First-principles data

trigonal GeSi3C3Sn (P3m1), -3% uniaxial strain along [0001], other dimensions held
functional: r²SCAN+rVV10
D(E) averaged from about 0.4 eV below to about 0.4 eV above EF: 0.101 states/eV per atom

rhombohedral Ni2PtAg3Bi6 (R-3), -0.5% biaxial strain in the (0001) plane
functional: AM05
D(E) averaged from about 0.4 eV below to about 0.4 eV above EF: 0.402 states/eV per atom

monoclinic Y5In3 (C2/c), point defect Zr_Y (6-fold site), 1 in 20
functional: BEEF-vdW
remark: doubtful: the average over energy may be far from the value at the Fermi level itself, and can even change the other way
D(E) averaged from about 0.4 eV below to about 0.4 eV above EF: 1.041 states/eV per atom

trigonal Ti2Mo2S5Te3 (P3m1), +2.25% uniaxial strain along [1-100], other dimensions held
functional: rVV10
D(E) averaged from about 0.4 eV below to about 0.4 eV above EF: 0.492 states/eV per atom
strain energy Es: 3.373 meV per atom
uniaxial stress σ (positive in tension): 2.274 GPa

trigonal TaWNb2S8 (P3m1)
functional: DFT-PBEsol
D(E) averaged from about 0.4 eV below to about 0.4 eV above EF: 0.516 states/eV per atom

monoclinic Y5ScSb6 (C2/m), neutral point defect V_Y (site 1 of 3), 36-atom cell
functional: HSE12s
D(E) averaged from about 0.4 eV below to about 0.4 eV above EF: 0.218 states/eV per atom

orthorhombic Si4C (Imm2)
functional: DFT-HSE06
D(E) averaged from about 0.4 eV below to about 0.4 eV above EF: 0.032 states/eV per atom

Zr2MoCu (Fm-3m), W substituting for Mo, 1 in 8
functional: HISS
D(E) averaged from about 0.4 eV below to about 0.4 eV above EF: 0.565 states/eV per atom

Ag3AsO4 (P-43n)
functional: DFT-r2SCAN
D(E) averaged from about 0.4 eV below to about 0.4 eV above EF: 0.252 states/eV per atom

monoclinic Ba2ZnCd3Al2Si2 (C2)
functional: DFT-HSE06
D(E) averaged from about 0.4 eV below to about 0.4 eV above EF: 0.254 states/eV per atom

hexagonal YCu3Al2 (P6/mmm), neutral point defect N_i, 36-atom cell
functional: DFT-HSE06
D(E) averaged from about 0.4 eV below to about 0.4 eV above EF: 0.336 states/eV per atom

trigonal TaNbCo8Al2 (P3m1), neutral point defect V_Co (site 2 of 4), 36-atom cell
functional: DFT-PBEsol
D(E) averaged from about 0.4 eV below to about 0.4 eV above EF: 1.205 states/eV per atom
DOS spin polarization near EF: -19.45 %
M_tot per cell: 11.47 Bohr magnetons
maximum spin magnetic moment on a single atom: 1.101 Bohr magnetons

Ni8As2P (C2/m)
functional: HISS
D(E) averaged from about 0.4 eV below to about 0.4 eV above EF: 0.289 states/eV per atom

cubic Pd2AgZn (Fm-3m), neutral point defect V_Zn, 32-atom cell
functional: DFT (LDA)
D(E) averaged from about 0.4 eV below to about 0.4 eV above EF: 0.242 states/eV per atom

tetragonal Y4Zr4PbSb3 (I4mm)
functional: DFT-PBEsol
D(E) averaged from about 0.4 eV below to about 0.4 eV above EF: 0.840 states/eV per atom
maximum phonon frequency at Γ (simulation cell): 231.5 1/cm
YZrPb–YZrSb mixing energy (P4/nmm endmembers as reference): 1.348 meV per atom

Z-phase NbCrN, point defect Al_Cr, 1 in 8
functional: DFT-r2SCAN
D(E) averaged from about 0.4 eV below to about 0.4 eV above EF: 0.397 states/eV per atom

trigonal V2PdAuS4 (P312)
functional: DFT-PBEsol
D(E) averaged from about 0.4 eV below to about 0.4 eV above EF: 0.438 states/eV per atom
energy relative to the P-3m1 ordering: 0.756 meV per atom

monoclinic La2Pd5PtSi (Cm)
functional: N12
D(E) averaged from about 0.4 eV below to about 0.4 eV above EF: 0.446 states/eV per atom

Ti2RhPtCu2Al2 (P-4m2), neutral Al-on-Cu antisite (site 2 of 2), 32-atom cell
functional: DFT-HSE06
D(E) averaged from about 0.4 eV below to about 0.4 eV above EF: 0.367 states/eV per atom

trigonal In3NAs2 (P3m1), at 3 GPa
functional: DFT-PBEsol
D(E) averaged from about 0.4 eV below to about 0.4 eV above EF: 0.131 states/eV per atom

rhombohedral Pt3AuSb8 (R-3)
functional: DFT-PBEsol
D(E) averaged from about 0.4 eV below to about 0.4 eV above EF: 0.309 states/eV per atom

AlB2-type VB2 (P6/mmm)
functional: DFT-HSE06
D(E) averaged from about 0.4 eV below to about 0.4 eV above EF: 0.289 states/eV per atom

BaMgCdGa2 (F222)
functional: DFT-PBEsol
D(E) averaged from about 0.4 eV below to about 0.4 eV above EF: 0.467 states/eV per atom

D022 VAl3 (I4/mmm), point defect Hg_Al (site 2 of 2), 1 in 27
functional: DFT-r2SCAN
D(E) averaged from about 0.4 eV below to about 0.4 eV above EF: 0.308 states/eV per atom

V13Pd3 (Amm2)
functional: r²SCAN+SOC
D(E) averaged from about 0.4 eV below to about 0.4 eV above EF: 0.987 states/eV per atom

tetragonal Mo2IrCo (P4/mmm)
functional: TASK
D(E) averaged from about 0.4 eV below to about 0.4 eV above EF: 0.609 states/eV per atom

triclinic CuAsN2 (P1)
functional: rev-vdW-DF2
D(E) averaged from about 0.4 eV below to about 0.4 eV above EF: 0.441 states/eV per atom

orthorhombic YLuGe2 (Pbcm), 2 + 2 superlattice
functional: r²SCAN+SOC
D(E) averaged from about 0.4 eV below to about 0.4 eV above EF: 0.443 states/eV per atom

tetragonal MnFeNi6 (P4/mmm), at 8 GPa
functional: DFT-PBEsol
D(E) averaged from about 0.4 eV below to about 0.4 eV above EF: 0.922 states/eV per atom
DOS spin polarization near EF: -12.05 %
maximum spin magnetic moment on a single atom: 3.072 Bohr magnetons

orthorhombic Fe6Co3PtNi2 (Imm2), neutral point defect Pt_Co (site 3 of 3), 36-atom cell
functional: DFT-r2SCAN
D(E) averaged from about 0.4 eV below to about 0.4 eV above EF: 0.773 states/eV per atom
DOS spin polarization near EF: -65.51 %
M_tot per cell: 69.58 Bohr magnetons
maximum spin magnetic moment on a single atom: 2.940 Bohr magnetons

Zr2MoGe2 (P4/mbm)
functional: DFT-PBEsol
D(E) averaged from about 0.4 eV below to about 0.4 eV above EF: 0.386 states/eV per atom

trigonal Ba3GeSn2O9 (P-3m1), on the lattice of Ba3PbSn2O9
functional: mBEEF
D(E) averaged from about 0.4 eV below to about 0.4 eV above EF: 0.301 states/eV per atom